At the r2SCAN level, TmNi2RuBe2 (space group Cmmm) shows a conventional cell volume (12 atoms) of 150.2 Å³.

According to r2SCAN, tetragonal HgZnCuBSe4 (space group I-4) has a unit-cell volume (16 atoms) of 335.5 Å³.

At the PBEsol level, orthorhombic W-Re compound WRe (space group Cmmm) shows a unit cell volume of 60.73 Å³ and a number of formula units Z of 2.

At the PBEsol level, orthorhombic silver thallium selenide (AgTlSe) (space group Pnma) shows a unit cell volume (12 atoms) of 280.6 Å³.

According to EAM (force field), CoCuAl (space group F-43m) has a unit cell volume (Z = 4) of 184.1 Å³ and a volume per atom of 15.34 Å³.

According to r2SCAN, tetragonal Co-Zn compound Co4Zn3 (space group I4/mmm) has a cell volume (14 atoms) of 166.3 Å³.

At the PBEsol level, tetragonal strontium titanium chromium oxide (Sr2TiCrO6) (space group P4/mmm) shows a unit cell volume (Z = 1) of 113.7 Å³.

According to PET-OMat-S (machine-learned potential), MgCu2 (space group P6/mmm) has a cell volume of 43.40 Å³ and a number of atoms in the cell of 3.

According to r2SCAN, monoclinic vanadium dioxide (VO2) (space group C2/m) has a unit cell volume (Z = 16) of 580.8 Å³.

At the HSE06 level, CaPbTe2 (space group P4/mmm) shows a conventional cell volume (Z = 1) of 134.7 Å³ and a volume per atom of 33.68 Å³.

At the HSE06+D3 level, InGaAl4Se6 (space group Cm) shows a unit cell volume (24 atoms) of 633.9 Å³.

According to r²SCAN+rVV10, RbHf2Cl9 (space group P2/c) has a volume of the unit cell of 659.0 Å³ and a number of atoms in the cell of 24.